Computed values

crystal, space group, functional, result
GaCrSe3, Pnma, r2SCAN, unit cell volume 482.8 Å³; number of formula units Z 4; volume per atom 24.14 Å³
In4AlSb2P3, Cm, PBEsol, unit cell volume 551.8 Å³; number of atoms in the cell 20